Computed values

Compound	Theory	Remark	Result
amorphous Al40Hf31Nb29 oxide	r2SCAN+rVV10	a learned potential made the glass; this method failed its lab check; its conductivities tend to be low	Allen-Feldman thermal conductivity (600 K) 1.06 W/(m K)
a-GeAs2Se2	r2SCAN+rVV10	a learned potential made the glass; this method failed its lab check; its conductivities tend to be low	Allen-Feldman thermal conductivity (600 K) 0.167 W/(m K)
a-Zr–Sc–Al–Nb–O (22.8 at.% Zr, 7.6 at.% Sc, 2.1 at.% Al, 2.1 at.% Nb and 65.4 at.% O)	r2SCAN+rVV10	a learned potential made the glass; this method failed its lab check; its conductivities tend to be low	Allen-Feldman thermal conductivity (100 K) 0.515 W/(m K); Allen-Feldman thermal conductivity (150 K) 0.748 W/(m K); Allen-Feldman thermal conductivity (200 K) 0.915 W/(m K); Allen-Feldman thermal conductivity (250 K) 1.03 W/(m K); Allen-Feldman thermal conductivity (400 K) 1.21 W/(m K); Allen-Feldman thermal conductivity (500 K) 1.27 W/(m K)
amorphous Sb16Te76Se8	r2SCAN+rVV10	a learned potential made the glass; this method failed its lab check; its conductivities tend to be low	Allen-Feldman thermal conductivity (100 K) 0.149 W/(m K); Allen-Feldman thermal conductivity (150 K) 0.155 W/(m K); Allen-Feldman thermal conductivity (200 K) 0.157 W/(m K); Allen-Feldman thermal conductivity (250 K) 0.158 W/(m K); Allen-Feldman thermal conductivity (400 K) 0.159 W/(m K); Allen-Feldman thermal conductivity (500 K) 0.159 W/(m K)
amorphous As28Sb6Te52Se14	r2SCAN+rVV10	a learned potential made the glass; this method failed its lab check; its conductivities tend to be low	Allen-Feldman thermal conductivity (600 K) 0.136 W/(m K)